First-principles data

compound	space group	case	theory	remark	magnetic moment per atom [Bohr magnetons per atom]
LiSiC2	I-4m2	-	DFT-r2SCAN	-	0.00
AlRh3O6	R3	-	DFT-r2SCAN	-	0.00
Li4MnSi2S7	Cc	-	DFT-r2SCAN	-	0.00
Mn2Pd6Pt	C2/m	-	DFT-r2SCAN	-	0.00
CeB6	Pm-3m	-	rVV10	-	0.00
Ti2RhGa	F-43m	-	DFT-r2SCAN	-	0.51
Ti4NbN5	R-3m	-	DFT-r2SCAN	-	0.00
Sr2NiZn2As3	P63/mmc	-	DFT-r2SCAN	-	0.03
CoVWN4	C2221	-	DFT-r2SCAN	the magnetic order is undecided	0.29
PuBrF	P4/nmm	-	DFT-r2SCAN	-	0.00
A-site-ordered perovskite EuCu3Mn4O12	-	-	r2SCAN+U	-	0.18
Y4ScAl2	R-3m	-	DFT-r2SCAN	-	0.30
MnRhNi6	Fmmm	-	GAM	-	1.08
UCuSb2 (100) surface	P4/nmm	8.6 Å thick film	v2-sregTM	-	0.63
UB2	P6/mmm	-	r2SCANh	-	0.44
Ba4SrFe5O15	P4/mmm	-	r2SCAN+U	-	0.80
PtAgBi2	P-3m1	-	DFT-r2SCAN	-	0.00
Cs2WOCl5	I4mm	-	r2SCAN+U+rVV10	-	0.00
SmPt3Cu2	P6/mmm	-	DFT-r2SCAN	4f moments left out	0.00
NiVO4	P2/c	-2.25% [010] uniaxial strain, lateral dimensions fixed	DFT-HSE06	-	0.17
SmBiTe3	R3m	-	r2SCAN+D4	4f moments left out	0.00
AlGe2Bi	I-42d	-	r2SCAN+rVV10	-	0.00
CsVF3	Pm-3m	-	HISS	-	0.00
Na2PbPaCl8	P2/m	-	r2SCAN+rVV10	-	0.08
Sc3Ga3Al	C2/m	-	DFT-r2SCAN	-	0.00
orthorhombic ZnSiN2	Pna21	-	DFT-HSE06	-	0.00
Mo7C3	P63	-	DFT-r2SCAN	-	0.00
ScF3	P-3m1	-	DFT-r2SCAN	-	0.00
Y6C3Se2	C2/m	-	DFT-r2SCAN	-	0.09
Ca2Al3O6	I-43m	-	DFT-HSE06	-	0.00
InGeCrF6	P3	-1.5% [11-20] uniaxial strain	DFT-HSE06	-	0.33
zinc-blende BeTe	-	-	r2SCAN+rVV10	-	0.00